First-principles data

With r2SCAN, we obtain for Mg3GaN in Pm-3m an Im ε_inter at ħω = 3 eV of 5.6 and an Im ε_inter at ħω = 5 eV of 7.0. With r2SCAN, we obtain for the Hf-Ta-Ru compound Hf3TaRu2 in P4/mmm an unscreened intraband plasma energy of 4.83 eV, an unscreened plasma energy (minimum over polarisation directions) of 3.62 eV, a lowest-energy plasmon of 20.45 eV, a plasmonic quality factor −ε1/ε2 at 633 nm of 0.01, an opaque-surface solar absorptance α_sol of 42 % and a visible light transmittance of a 10 nm film of 22 %. Calculations on GdNi(SO4)(OH)3 in Pnma with r²SCAN+U yield a formation enthalpy of -1.91 eV atom⁻¹. Calculations on a (001)-oriented surface of M'-TmTaO4 (top layer a half layer of O, then a half layer of O and O) with r2SCAN (remark: 4f levels left out) yield a height of occupied surface states above the valence-band maximum (VBM) of 0.26 eV and an average surface stress (fxx + fyy)/2 (positive in tension) of 2.1 N/m. With GW (G0W0 from r²SCAN), we obtain for SrCaNCl in P6_3mc a theoretical E_gap of 3.66 eV. With HSE06+D3, we obtain for ZrSSe in P21/m (-1.5% biaxial strain in the (100) plane) a theoretical minimum direct band gap of 1.364 eV, an E_strain of 5.388 meV/atom and an average in-plane stress (tensile positive) of -2.304 GPa. With HSE06, we obtain for Tl2U3WO12 in P-1 a theoretical E_gap of 2.86 eV. Calculations on Ba2TlTaO6 (barium thallium tantalum oxide) in Fm-3m with r2SCAN yield a mass density of 8.378 g cm⁻³, a mean nearest-neighbour (NN) spacing of 2.208 Å, a lattice parameter a of 8.431 Å and a mean nearest-neighbour (NN) distance of barium for a coordination number of 12 of 2.983 Å. In the lab, it shows a = 8.42 Å (ordered perovskite). Calculations on CaAgO2 (calcium silver oxide) in Cmmm with r2SCAN yield an abs. cross section per particle volume (small sphere in water, 400–700 nm) of 42 μm²/μm³ and an abs. cross section per particle volume (small sphere in water, 700–1350 nm) of 13 μm²/μm³. With r2SCAN, we obtain for the Sr-Mg-Ga-Sn compound Sr2MgGa3Sn4 in P-4m2 a lightness (L*) of 82, a redness (a*) of -2, a CIELAB b* (+ yellow, − blue) of 0.00 and a CIELAB chroma C* of 2. Calculations on YH2Br in P-3m1 with r²SCAN+rVV10 shifted to the HSE06 gap yield a theoretical onset energy in excess of the band gap Eg of 0.32 eV, a direct absorption onset at α = 10 μm⁻¹ of 2.74 eV, a direct optical absorption coefficient α at λ = 589 nm of 0.00 per μm and an ideal PCE at 0.5 μm absorber thickness (direct transitions only) of 7.7 %. With LDA, we obtain for Li2SiN2 in I4/mmm a theoretical minimum direct band gap of 1.601 eV. With r²SCAN+U, we obtain for LiAc3Fe2O9 in P-3m1 a saturation magnetization of 0.51 T and a P(EF) of 100 %. Calculations on La3Gd5O12 (lanthanum gadolinium oxide) in I2_12_12_1 with r²SCAN and HSE06 yield an elastic constant C11 of 190 GPa, an elastic constant C12 of 106 GPa, an elastic constant C13 of 107 GPa, an elastic constant C22 of 187 GPa, an elastic constant C23 of 106 GPa and an elastic constant C33 of 191 GPa. With r²SCAN+rVV10, we obtain for Cs2Cu2PaSe4 (cesium copper protactinium selenide) in C2/m a mean net atomic charge of Cs from Bader analysis of 0.77 e, a mean net atomic charge of Cu from Bader analysis of 0.36 e, a mean net atomic charge of Pa from Bader analysis of 2.05 e and a mean net atomic charge of Se from Bader analysis of -1.08 e. Calculations on electron carriers in ordered ZnSe0.8S0.2 in R3m with HSE06+SOC yield a S at carrier concentration 1e+18 cm⁻³ and T = 300 K of -254 uV/K, a S at carrier concentration 1e+19 cm⁻³ and T = 300 K of -93 uV/K and a S at carrier concentration 1e+20 cm⁻³ and T = 300 K of -24 uV/K. Calculations on Cs3Ti2Cl9 (cesium titanium chloride) in P6_3/mmc with r²SCAN+U+rVV10 yield an EFG Vzz (Ti) of -8.28 ×10²¹ V/m², a Ti quadrupolar asymmetry parameter ηQ of 0.00, a Ti quadrupolar coupling magnitude of 49.4 MHz and a highest Ti NQR frequency of 10.6 MHz. With PBEsol, we obtain for a (010)-oriented surface of Ag-Al compound Ag3Al5 in Cm (film 5.8 angstroms in thickness) an E_surf of 1.07 J/m². With r2SCAN, we obtain for Sr2DySbO6 in P2_1/c an O 2p electron count per atom (filled states) of 5.1 and a mean energy of the filled oxygen 2p states measured from the valence band edge of -1.47 eV. With MS0, we obtain for neutral antisite Fe on the P sublattice (9-fold site) in ZrFe6P4 (zirconium iron phosphide) in P-6m2 (33-atom cell, μi = μi(pure element)) (remark: doubtful: it includes the strain energy of another functional's geometry) a defect formation enthalpy ΔHf of 4.05 eV. With r2SCAN, we obtain for Y3ScGa2Se6 (yttrium scandium gallium selenide) in Cm (+0.8% (100) biaxial strain) a volume per atom of 24.6 Å3/atom. With r2SCAN, we obtain for CaAu4Ga2 in I4/mmm an Im ε_inter at ħω = 3 eV of 6.7 and an Im ε_inter at ħω = 5 eV of 5.6. Calculations on the Ba-Pd-Zn compound Ba3Pd2Zn4 in C2/m with r2SCAN yield a Ba 5p electron count per atom (filled states) of 6.0, a barycentre of the filled part of the Ba 5p band referenced to the Fermi energy of -14.01 eV, a Pd 4d electron count per atom (filled states) of 9.7, a barycentre of the filled part of the Pd 4d band referenced to the Fermi energy of -2.85 eV, a Zn 3d electron count per atom (filled states) of 10 and a barycentre of the filled part of the Zn 3d band referenced to the Fermi energy of -7.36 eV. Calculations on Bi3MnSe6 (bismuth manganese selenide) in R3 with r²SCAN+rVV10 yield a Mn spin moment magnitude (with SOC) of 3.96 Bohr magnetons and a total spin magnetic moment with spin-orbit coupling of 3.97 μB per formula unit.